Compound  Symmetry  Theory  Result
YMgAu  P-62m  r2SCAN meta-GGA  volume of the unit cell (9 atoms) 203.8 Å³; volume per atom 22.64 Å³
YMg2Ag3  P-3m1  r2SCAN meta-GGA  unit cell volume (6 atoms) 121.3 Å³
double perovskite Ba2ScTaO6  Fm-3m  DFT (PBEsol)  cell volume V (Z = 4) 549.3 Å³
AlIn5P2As3Sb  Pm  PET-OMAD-S (machine-learned potential)  unit cell volume (12 atoms) 326.0 Å³
Mg5SSe4  Immm  HSE06 hybrid DFT  unit cell volume 396.4 Å³; number of atoms in the cell 20
Zr13C8Se8  R-3m  r2SCAN meta-GGA  unit-cell volume (hexagonal axes) 1528 Å³; number of atoms in the cell 87
NdCuSi  P63/mmc  r2SCAN meta-GGA  unit cell volume 121.9 Å³; number of atoms in the cell 6
Rh5PtAl6  Cmmm  r2SCAN meta-GGA  unit cell volume 322.1 Å³; number of atoms in the cell 24
Rb2PbI4  C2/m  DFT (PBEsol)  volume of the unit cell (14 atoms) 612.8 Å³
Zr2CoSi3  P63/mmc  SevenNet-0 (machine-learned potential)  unit-cell volume (Z = 2) 173.8 Å³
Mo2STe3  P3m1  rVV10  volume of the conventional unit cell 146.5 Å³; number of formula units Z 1
BeSiP2  I-42d  r2SCAN meta-GGA  volume of the conventional unit cell 267.0 Å³; number of formula units Z 4